Simulation summary

formula, symmetry, case, functional, remark, result
iron palladium sulfide FePdS2, P-6m2, -1% uniaxial strain along [0001], r²SCAN, doubtful, volume per atom 15.9 Å^3/atom
tantalum molybdenum carbide TaMoC2, P-6, "neutral Mo vacancy defect (3-fold site), 36-atom cell", HSE06, -, density of states within about 0.4 eV of the Fermi energy 0.214 states/eV per atom
Ba2DyCu4O8, Cmmm, -, r²SCAN, -, Ba 5d PDOS at EF (states/eV/Ba atom) 0.012; Dy 5d PDOS at EF (states/eV/Dy atom) 0.005; Cu 3d PDOS at EF (states/eV/Cu atom) 0.25; O 2p PDOS at EF (states/eV/O atom) 0.13
intermetallic YMgNi4Sn2, R-3m, -, r²SCAN, -, spectral position of the reflectivity minimum 410 nm; R at the reflectance dip 37 %
RbMg4Sb3, P4/mmm, at 8 GPa, PBEsol, -, lowest q = 0 optical phonon frequency ν_opt (minus sign if imaginary) 71.01 cm^-1
intermetallic V12MoAu3, Pmmm, -, r²SCAN, -, g(EF) 1.09 per eV per atom
intermetallic PaIrSn, F-43m, -, r²SCAN, -, average volume of protactinium atoms by Bader partitioning 21.9 Å³; average volume of iridium atoms by Bader partitioning 26.0 Å³; average volume of tin atoms by Bader partitioning 23.7 Å³
As1 Cs2 Na1 O4, P21/m, hole-type charge carriers, r2SCAN with spin–orbit coupling, "The holes are so heavy that they may hop rather than move in bands, which the calculation assumes", "Seebeck coefficient (1e+18 cm⁻³ doping, 300 K) 765 μV/K; Seebeck coefficient (1e+19 cm⁻³ doping, 300 K) 567 μV/K; Seebeck coefficient (1e+20 cm⁻³ doping, 300 K) 370 μV/K; Seebeck coefficient (1e+21 cm⁻³ doping, 300 K) 185 μV/K"
Pd3AuSb6Te2, R-3, -, r²SCAN, -, imaginary part of the dielectric constant due to interband transitions at 3 eV 19; imaginary part of the dielectric constant due to interband transitions at 5 eV 6.1
CdAl4As4Se, R3m, -, r²SCAN, -, wavenumber of the highest-lying longitudinal polar phonon 398 cm^-1
S3 Se1 V1 Y1, P-1, -, r2SCAN+rVV10, -, E_above_hull 132 meV/atom; cohesion energy 4.94 eV per atom; D_calc 3.46 g cm⁻³
Ge1 S1 Sb1, Pnna, electron carriers, r2SCAN with spin–orbit coupling, -, maximum PF/τ at 300 K 14 ×10¹⁰ W/(m K² s); maximum PF/τ at 600 K 34 ×10¹⁰ W/(m K² s); maximum PF/τ at 900 K 46 ×10¹⁰ W/(m K² s)
lithium thallium zirconium fluoride LiTlZrF6, P-31c, -, r²SCAN, -, F 2p orbital occupancy per atom 5.6; mean energy of the filled fluorine 2p states measured from the valence band edge -2.71 eV
barium strontium oxide Ba3Sr4O7, Immm, electron carriers, HSE06 with spin–orbit coupling, -, maximum PF/τ at 300 K 8.4 ×10¹⁰ W/(m K² s); maximum PF/τ at 600 K 23 ×10¹⁰ W/(m K² s); maximum PF/τ at 900 K 44 ×10¹⁰ W/(m K² s)
C1 Te3 Zr3, P21/m, -, r²SCAN, -, average QTAIM charge of Zr 1.69 e; average QTAIM charge of C -2.25 e; average QTAIM charge of Te -0.94 e
ruthenium nitride RuN2, Pnnm, -, optB88-vdW, without LO-TO splitting, highest Γ-point phonon frequency 944 cm^-1
iridium/InAlP2 (001) contact, -, -, r2SCAN with HSE06 band edges, this method failed a lab check: a barrier's change between two contacts on one III–V crystal; this method failed a lab check: a barrier's change between two nitrides or other such compounds on Si or Ge, n-type Schottky barrier height 1.28 eV; p-type Schottky barrier height 0.95 eV
BeSe, P4/nmm, -1% uniaxial strain along [100], r2SCAN+D3(BJ), -, strain-induced change in total energy 0.766 meV/atom; uniaxial stress (tension positive) -1.347 GPa
Ba3Al4O9, P-1, "Cl on O's site, site 2i at 0.04 0.79 0.37", r2SCAN with HSE06 band edges, further charges may be stable, number of unpaired electrons in the +1 charge state 0.00; number of unpaired electrons in the 0 charge state 1
Hg2 Se1 Te3 Zn2, C2, -, r2SCAN+rVV10, -, G-modulus 19 GPa; elastic modulus 50 GPa
CrNi3Rh4, Pmma, -, r²SCAN, -, principal EFG component Vzz at the Cr site -1.06 ×10²¹ V/m²; EFG asymmetry (Cr) 0.58; Cr quadrupolar coupling constant CQ (absolute value) 3.86 MHz; max. NQR freq. (Cr) 2.04 MHz
cobalt iron selenide CoFe2Se4, C2/m, dilute Mo impurity, r²SCAN, it replaces Fe, solution energy at the solubility limit 0.69 eV; change in volume on solute incorporation 3.3 Å³ per solute atom; solute magnetic moment 0.3 Bohr magnetons
Ba2 Se4 Si1, P21/m, -, r2SCAN+rVV10, -, formation energy -1.72 eV per atom
ScTiBe10, P6/mmm, -, r²SCAN, -, formation energy -0.21 eV per atom
ordered InSb0.125As0.875, F-43m, at 300 K, r2SCAN+rVV10, -, cutoff frequency for 50% of the phonon heat transport 29 cm^-1; cutoff frequency for 90% of the phonon heat transport 76 cm^-1
C13H16N4O4S, P-1, -, HSE06, -, theoretical Eg 2.74 eV
lanthanum platinum boride La2Pt8B, Amm2, -, r²SCAN, -, real part of the relative permittivity at 633 nm -3.9; absorptive part ε2 of the complex permittivity for 633 nm light 28
zinc tin nitride ZnSnN2, P-4m2, "temperature: 300, grain: 20", "Boltzmann equation in PET-MAD, on a structure that the potential relaxed and DFT didn't", -, "κl,avg (grain size 20 nm, 300 K, MLIP-BTE) 11.01 W m⁻¹ K⁻¹"
calcium gold silicide CaAuSi, Imm2, -, r²SCAN, -, volume per atom 20.0 Å^3/atom
Bi2 Ge1 O5, Cmc21, -3% biaxial strain in the (001) plane, r²SCAN, -, distance from Ge to its farthest first-shell neighbor 1.799 Å; strain perpendicular to the (001) plane 1.806 %
hexagonal Ga2S3, P61, "Ga on S's site, site 6a at 0.0 0.35 0.87, in the growth that favours it most", r2SCAN with HSE06 band edges, further charges may be stable, formation energy at the VBM for charge state -3 10.17 eV
intermetallic Ta4CrCo7, C2, middle pair, r²SCAN, doubtful: it includes the strain energy of another functional's geometry, pair interaction energy (negative = attractive) 0.130 eV